Simulation summary

We ran a learned potential, quasi-harmonic to first order, at constant pressure, without any electrons' part, on a structure that the potential relaxed and DFT didn't on ScTi4Se8 [C2] and found that its constant-pressure heat capacity at 300 K from a machine-learning potential is 309 J/(mol K).
We ran a learned potential, quasi-harmonic to first order, at constant pressure, without any electrons' part, on a structure that the potential relaxed and DFT didn't on phosphorus oxynitride (PON) [I4₁/a] and found that its constant-pressure heat capacity at 300 K from a machine-learning potential is 41.1 J/(mol K).
We ran a learned potential, quasi-harmonic to first order, at constant pressure, without any electrons' part, on a structure that the potential relaxed and DFT didn't on CuNi4O5 [P-1] and found that its constant-pressure heat capacity at 300 K from a machine-learning potential is 206 J/(mol K).